r2SCAN+D3(BJ) run on Sn2PtS4Se2 [P3m1] finished: unit cell volume = 202.8 Å³, number of atoms in the cell = 9, volume per atom = 22.53 Å³
r²SCAN run on YPd2Zn [R-3m] finished: unit cell volume (hexagonal axes, Z = 3) = 223.4 Å³
r2SCAN+U run on Ni3NbO6 [P-1] finished: unit cell volume (Z = 4) = 426.0 Å³, volume per atom = 10.65 Å³
r²SCAN run on Y4MgNi2Bi [I4/mcm] finished: unit cell volume = 784.0 Å³, number of formula units Z = 4
r2SCAN+rVV10 run on AgPbH2Cl8 [P-1] finished: unit cell volume = 289.6 Å³, number of formula units Z = 1
r²SCAN run on Sc2InAlO6 [R3] finished: unit cell volume (hexagonal axes) = 331.9 Å³, number of formula units Z = 3
r2SCAN+U run on Ga2SnV4O10F2 [Cm] finished: unit cell volume = 510.3 Å³, number of formula units Z = 2
r²SCAN run on Ru8Si [I4/mmm] finished: unit cell volume = 242.6 Å³, number of formula units Z = 2, volume per atom = 13.48 Å³
GGA-PBEsol run on SrRu2Sb2 [I4/mmm] finished: unit cell volume = 220.9 Å³, number of atoms in the cell = 10, volume per atom = 22.09 Å³
GGA-PBE run on GeSi5N8 [Pm] finished: unit cell volume = 153.5 Å³, number of formula units Z = 1, volume per atom = 10.96 Å³
r²SCAN run on Pd2PtCu [Cmmm] finished: unit cell volume = 114.0 Å³, number of atoms in the cell = 8
GGA-PBE run on Ir4Sn7Sb6 [R-3] finished: unit cell volume (hexagonal axes) = 1281 Å³, number of formula units Z = 3
HSE06+D3 run on zinc-blende BeS [F-43m] finished: unit cell volume (Z = 4) = 110.4 Å³
PET-OMat-S (machine-learned potential) run on LiAuSb [F-43m] finished: unit cell volume = 267.0 Å³, number of formula units Z = 4
MACE-MPA-0 (machine-learned potential) run on FeCo4Pd3Pt3Cu [Pm] finished: unit cell volume = 163.7 Å³, number of formula units Z = 1
GGA-PBEsol run on RbSbF6 [R-3] finished: unit cell volume (hexagonal axes, 24 atoms) = 404.7 Å³
PET-OMat-S (machine-learned potential) run on Be2Zn3S2Se3 [R3m] finished: unit cell volume (hexagonal axes) = 593.6 Å³, number of atoms in the cell = 30
GGA-PBEsol run on β-OsP4 [P-1] finished: unit cell volume = 232.1 Å³, number of atoms in the cell = 15
PET-MAD-S 1.6 (machine-learned potential) run on CsK2Cl3 [Immm] finished: unit cell volume = 421.8 Å³, number of formula units Z = 2
r2SCAN+rVV10 run on TiOTe [P4/nmm] finished: unit cell volume = 106.6 Å³, number of formula units Z = 2
r²SCAN run on SrCa5Ni3Si9 [Amm2] finished: unit cell volume (36 atoms) = 722.2 Å³
r2SCAN+D3(BJ)-ATM run on Cs2TaOI4Br [I4mm] finished: unit cell volume (18 atoms) = 723.2 Å³
r2SCAN+rVV10 run on BaLa5Sb6 [C2/m] finished: unit cell volume = 865.0 Å³, number of formula units Z = 2
HSE run on Ag3Sb [Pmmn] finished: unit cell volume (8 atoms) = 157.3 Å³
r²SCAN run on Sr6N3H2I [P-3m1] finished: unit cell volume = 266.0 Å³, number of formula units Z = 1
r2SCAN+rVV10 run on KCdSb [P4/nmm] finished: unit cell volume (Z = 2) = 188.3 Å³, volume per atom = 31.38 Å³
r²SCAN run on hexagonal Ti3Sn finished: unit cell volume (8 atoms) = 142.8 Å³
PET-MAD-S 1.6 (machine-learned potential) run on K2Ba2BiSb [P-4m2] finished: unit cell volume (Z = 2) = 571.4 Å³
r²SCAN run on Ba5Cd4Zn6O15 [C2/m] finished: unit cell volume (60 atoms) = 867.0 Å³
PET-OMAD-S (machine-learned potential) run on rocksalt AlN finished: unit cell volume = 66.28 Å³, number of atoms in the cell = 8
PET-OMAD-S (machine-learned potential) run on SrN [C2/m] finished: unit cell volume = 331.0 Å³, number of formula units Z = 8, volume per atom = 20.69 Å³
r²SCAN run on Ca2AlGeAs [P2_1/m] finished: unit cell volume (10 atoms) = 245.8 Å³, volume per atom = 24.58 Å³